Formula & Space group & Theory & Result \\
\hline
BaLa2Nb2O9 & I4/mmm & MACE-MPA-0 (machine-learned potential) & unit cell volume (Z = 2) 413.8 Å³ \\
C3Si5 & R3m & MS-PBEl & unit cell volume (hexagonal axes) 292.8 Å³; number of atoms in the cell 24 \\
CrO2Sr & Cmcm & r2SCAN+U & unit cell volume (16 atoms) 234.9 Å³; volume per atom 14.68 Å³ \\
Ba2Lu2O5 & P4/mmm & PBEsol & cell volume V 151.3 Å³; number of atoms in the cell 9; volume per atom 16.81 Å³ \\